DFT results

[r²SCAN] CaCo6Ge6 [Immm]: Co 3d orbital occupancy per atom = 7.9, occupied Co 3d band center relative to the Fermi level = -2.29 eV, Ge 4s orbital occupancy per atom = 1.5, occupied Ge 4s band center relative to the Fermi level = -9.31 eV, Ge 4p orbital occupancy per atom = 3.0, occupied Ge 4p band center relative to the Fermi level = -4.13 eV
[r²SCAN] LaZrPd2Sb2 [P-3m1]: Pd 4d orbital occupancy per atom = 9.3, occupied Pd 4d band center relative to the Fermi level = -3.66 eV, Sb 5s orbital occupancy per atom = 1.5, occupied Sb 5s band center relative to the Fermi level = -10.31 eV, Sb 5p orbital occupancy per atom = 3.6, occupied Sb 5p band center relative to the Fermi level = -3.57 eV
[r²SCAN] CdPdTeO₆ [P3̄1c]: Te 5p orbital occupancy per atom = 1.2, occupied Te 5p band centre relative to the VBM = -5.53 eV, O 2p orbital occupancy per atom = 5.0, occupied O 2p band centre relative to the VBM = -2.91 eV
[r2SCAN+U] BaMnPuO₆ [P3̄1c]: Ba 5p orbital occupancy per atom = 5.9, occupied Ba 5p band centre relative to the VBM = -10.69 eV, Mn 3d orbital occupancy per atom = 4.8, occupied Mn 3d band centre relative to the VBM = -4.02 eV, Pu 6d orbital occupancy per atom = 1.5, occupied Pu 6d band centre relative to the VBM = -3.73 eV
[r²SCAN] Na₃AlCr₂Se₆ [C2/m]: Al 3p orbital occupancy per atom = 1.7, Cr 3d orbital occupancy per atom = 4.7, occupied Cr 3d band centre relative to the VBM = -1.95 eV, Se 4p orbital occupancy per atom = 4.8, occupied Se 4p band centre relative to the VBM = -2.44 eV
[r²SCAN] LaRh₃As₂ [C2/m]: La 5d orbital occupancy per atom = 2.2, occupied La 5d band center relative to the Fermi level = -3.04 eV, La 4f orbital occupancy per atom = 0.2, occupied La 4f band center relative to the Fermi level = -2.04 eV, Rh 4d orbital occupancy per atom = 8.3, occupied Rh 4d band center relative to the Fermi level = -2.70 eV
[r2SCAN+rVV10] C₃H₄Cl₂CuN₂S [P2₁/c]: Cu 3d orbital occupancy per atom = 9.3, occupied Cu 3d band centre relative to the VBM = -2.08 eV, C 2p orbital occupancy per atom = 2.7, occupied C 2p band centre relative to the VBM = -5.26 eV, N 2p orbital occupancy per atom = 3.4, occupied N 2p band centre relative to the VBM = -5.45 eV
[r2SCAN+U] Cu₃MoO₅(SO₄) [Pnma]: O 2p orbital occupancy per atom = 4.9, occupied O 2p band centre relative to the VBM = -3.02 eV
[r²SCAN] Y₄Cu₃In [R3̄m]: In 5p orbital occupancy per atom = 2.6, occupied In 5p band center relative to the Fermi level = -1.98 eV
[r2SCAN+rVV10] La₃SbAsN [P2₁/m]: Sb 5p orbital occupancy per atom = 3.9, occupied Sb 5p band centre relative to the VBM = -1.42 eV, As 4s orbital occupancy per atom = 1.5, occupied As 4s band centre relative to the VBM = -9.85 eV, As 4p orbital occupancy per atom = 3.8, occupied As 4p band centre relative to the VBM = -1.89 eV
[r2SCAN+U+rVV10] In₂CrTiF₈ [P1̄]: Ti 3d orbital occupancy per atom = 1.9, occupied Ti 3d band centre relative to the VBM = -3.54 eV, F 2p orbital occupancy per atom = 5.6, occupied F 2p band centre relative to the VBM = -5.72 eV
[r2SCAN+U] Ba₃Fe₂InO₈ [P3̄m1]: Ba 5p orbital occupancy per atom = 5.9, occupied Ba 5p band centre relative to the VBM = -11.27 eV, Fe 3d orbital occupancy per atom = 5.8, occupied Fe 3d band centre relative to the VBM = -4.99 eV, In 5s orbital occupancy per atom = 0.5, occupied In 5s band centre relative to the VBM = -5.96 eV
[r2SCAN+rVV10] Sb₃SeS₃ [P1̄]: Sb 5s orbital occupancy per atom = 1.8, occupied Sb 5s band center relative to the Fermi level = -9.07 eV, Sb 5p orbital occupancy per atom = 2.5, Se 4p orbital occupancy per atom = 4.4, occupied Se 4p band center relative to the Fermi level = -2.82 eV, S 3p orbital occupancy per atom = 4.6
[r²SCAN] MgPtNbO₆ [P4₂nm]: Pt 5d orbital occupancy per atom = 7.3, occupied Pt 5d band center relative to the Fermi level = -4.37 eV, Nb 4d orbital occupancy per atom = 2.5, occupied Nb 4d band center relative to the Fermi level = -4.24 eV, O 2p orbital occupancy per atom = 4.9, occupied O 2p band center relative to the Fermi level = -3.17 eV
[r2SCAN+rVV10] C8H10BrN3O2 [Cc]: C 2p orbital occupancy per atom = 2.5, occupied C 2p band centre relative to the VBM = -5.59 eV, H 1s orbital occupancy per atom = 0.6, occupied H 1s band centre relative to the VBM = -6.66 eV, O 2p orbital occupancy per atom = 4.7, occupied O 2p band centre relative to the VBM = -3.01 eV
[r²SCAN] Ba₂GaRuO₆ [Fm3̄m]: Ba 5p orbital occupancy per atom = 5.9, occupied Ba 5p band centre relative to the VBM = -10.57 eV, Ga 4s orbital occupancy per atom = 0.5, occupied Ga 4s band centre relative to the VBM = -7.13 eV, Ga 4p orbital occupancy per atom = 0.7, occupied Ga 4p band centre relative to the VBM = -4.82 eV